Ba4Pt (Cmmm) / r2SCAN+rVV10 (remark: the magnetic order is undecided) / magnetic moment per formula unit: 0.41 μB
Co-Pd-Ni compound CoPdNi2 (R3m) / DFT (LDA) / net magnetisation per formula unit: 3.16 μB
lithium copper selenide (Li4Cu2Se3) (I4/mmm) / r2SCANh / net magnetisation per formula unit: 0.00 μB
spinel MnO2 / DFT-PBE / total spin moment: 0.00 μB/formula unit
Mn-Fe-Pt-Ni compound MnFePtNi (Pmmm) / TPSS (remark: another spin order may be lower) / magnetic moment: 7.33 μB per formula unit
SrZnSnSe4 (I222) / DFT-r2SCAN / magnetic moment: 0.00 μB per formula unit
scandium zirconium carbide (Sc3ZrC2) (R-3m) / DFT-r2SCAN / magnetic moment per formula unit: 0.00 μB
vanadium niobium oxide (VNbO4) (P-4m2) / SCAN (remark: another spin order may be lower) / magnetic moment: 2.00 μB/formula unit
lanthanum osmium oxide (La4Os6O19) (I23) / DFT-r2SCAN / total spin moment: 2.00 μB per formula unit
PbYF7 (P21) / DFT-r2SCAN / magnetic moment: 0.00 μB per formula unit
FeCu3C6N6 (P-31m) / PBEsol+SOC (remark: another spin order may be lower) / total magnetic moment per formula unit: 0.99 μB
barium silver telluride (Ba2Ag2Te3) (R-3m) / SCAN / net magnetic moment: 0.00 μB per formula unit
thallium strontium neptunium selenide (Tl2SrNpSe4) (P2/m) / r2SCAN+rVV10 / total spin moment per formula unit: 0.00 μB
Mg-Ni-Pt compound Mg4NiPt (I422) / DFT-r2SCAN / total spin moment: 0.00 μB/formula unit
CsSr2ReO6 (P21) / DFT-r2SCAN / total magnetic moment: 0.00 μB per formula unit
iron cobalt silicide (Fe3Co4Si2) (P-3m1) / DFT-HSE06 (remark: another spin order may be lower) / M_tot: 15.67 μB per formula unit